DFT results

When Co2Cu2Al (space group I4/mmm) is calculated with HSE06 (remark: doubtful: the run may have ended in a false, metastable or unconverged electronic or spin state; another spin order may be lower), the total spin moment is 3.08 μB per formula unit.

We ran LDA on cubic TiPtZn2 (space group Fm-3m) and found that its total spin moment is 0.00 μB per formula unit.

When monoclinic In7Se2S7 (space group C2/m) is calculated with r²SCAN+rVV10, the total spin moment is 0.00 μB per formula unit.

We ran r²SCAN+rVV10 on Ga2GeSb (space group P-3m1) and found that its total spin moment is 0.00 μB per formula unit.

When monoclinic RbMnSbTe3 (space group P21/m) is calculated with r²SCAN+rVV10, the total spin moment is 0.00 μB per formula unit.

When triclinic Na25ZrNb7O32 (space group P1) is calculated with r2SCAN, the total spin moment is 0.00 μB per formula unit.

When Gd3Ni2 (space group Cmcm) is calculated with PBE, the total spin moment is 0.00 μB per formula unit.

We ran r2SCAN on orthorhombic Ti4GeSi7 (space group I212121) and found that its total spin moment is 0.00 μB per formula unit.